r2SCAN+SOC predicts that the (10-10) surface of ScRuSi in P-62m (5.9 Å film) has a work function φ of 3.93 eV.
DFT (r2SCAN) gives the (0001) surface of Ta2AlC MAX phase in P63/mmc (ending in Ta over C) a work function φ of 5.05 eV.
DFT (LDA) gives a thin film exposing the (110) face of PtPdCu2 (approximately 8 Å thick) a work function φ of 5.59 eV.
DFT (r2SCAN) predicts that the (111) surface of TiFePt2 in P4/mmm, #123 has a work function φ of 4.82 eV.
DFT (r2SCAN) predicts that the (0001) surface of CaPd5 in P6/mmm (ending in CaPd2 over 3 Pd) has a work function φ of 4.15 eV.
DFT (r2SCAN) gives the (0001) surface of NaMgPt6Ag2B2 in P6/mmm, #191 a work function φ of 3.70 eV.
DFT-PBEsol predicts that the (21-31) surface of YRu3B2 in P6/mmm has a work function φ of 4.14 eV.
DFT (r2SCAN) predicts that the (112) surface of TbRh2B2C in I4/mmm, #139 (B-terminated, with TbRh2C beneath) has a work function φ of 4.26 eV.
DFT (r2SCAN) gives the (011) surface of Y2ScIrGa3Ge2 in Amm2, #38 (Y-terminated, with Ge beneath) a work function φ of 3.13 eV.
optPBE-vdW predicts that the (0001) surface of Pd2Ga2Al in P-3m1, #164 (d_slab = 10.3 Å) has a work function φ of 4.48 eV.
DFT (r2SCAN) predicts that the (010) surface of CuV6O15 in P-1, #2 (Cu-terminated, with 2 O, Cu, 2 O, 3 O, O, 2 V, 2 O and V beneath) has a work function φ of 6.62 eV.
RPBE predicts that the (201) surface of BiNiSe in P2_13, #198 (NSP calculation) has a work function φ of 4.31 eV.
DFT (r2SCAN) gives the (01-11) surface of RuIr2Zn9 in P-3m1, #164 a work function φ of 4.24 eV.
DFT (r2SCAN) gives the (150) surface of LiSc2O3 in Immm, #71 a work function φ of 1.98 eV.
DFT (r2SCAN) predicts that the (110) surface of V6GaSi in Pm-3, #200 (terminated by half a plane of V, with 2 V and GaSi beneath) has a work function φ of 3.95 eV.
DFT (r2SCAN) predicts that the (001) surface of MnPd7P2 in I4/mmm (ending in P over 2 Pd) has a work function φ of 5.21 eV.
r2SCAN+D3(BJ) predicts that the (100) surface of LaAu2GaSi in P4/nmm, #129 (d_slab = 8.7 Å) has a work function φ of 4.21 eV.
HSEsol predicts that a thin film exposing the (101) face of Sc3CuAl2 (approx. thickness: 12 Å, orientation: {310} (parent cubic basis), substitution: Ga for outermost Al) has a work function φ of 3.69 eV.
DFT-PBEsol predicts that the (10-10) surface of Ti3Ni3GeSi2 in P-62m, #189 (d_slab = 15.8 Å) has a work function φ of 3.67 eV.
DFT (r2SCAN) gives the (11-20) surface of Au4In2Sb in R-3m, #166 (d_slab = 7.2 Å) a work function φ of 4.37 eV.
DFT (r2SCAN) predicts that the (150) surface of TbCuSi2 in Cmcm, #63 has a work function φ of 4.09 eV.
DFT (r2SCAN) predicts that the (001) surface of Gd4B3C4 in P2/m, #10 (Gd-terminated, with C beneath) has a work function φ of 2.89 eV.
Experimentally, Y5Si3 (P63/mcm) has a work function of 3.5 eV. DFT (r2SCAN) gives the (10-11) surface of Y5Si3 in P6_3/mcm, #193 (terminated by 2 Y, with Si beneath) a work function φ of 2.88 eV.
DFT (LDA) predicts that an atomically thin sheet of AgBrCl in Cm, #8 (thickness of 3 layers) (remark: doubtful) has a work function φ of 6.49 eV.